Simulation summary

formula & space group & case & functional & result \\
\hline
Cd3HgS2Te2 & P3m1, trigonal & - & MACE-MPA-0 (machine-learned potential) & softest optical mode frequency at q = 0 (negative if unstable) 22.91 cm^-1 \\
A15 Ti3Au & - & (210) surface & DFT-PBEsol & surface energy per unit area 2.33 J m-2 \\
Sr0.5Ba0.5TiO3–BiY0.25Al0.75O3 heterointerface, coherently strained to (001)-oriented KTaO3 & - & - & a dielectric-dependent hybrid with spin–orbit coupling & valence band discontinuity ΔE_v (positive if higher in Sr0.5Ba0.5TiO3) -0.366 eV; calculated E_g(Sr0.5Ba0.5TiO3) 3.223 eV; calculated E_g(BiY0.25Al0.75O3) 3.498 eV \\
InGaBr6 & C2, monoclinic & - & SCAN & harmonic mean of the directional hole effective masses 1.541 m0 \\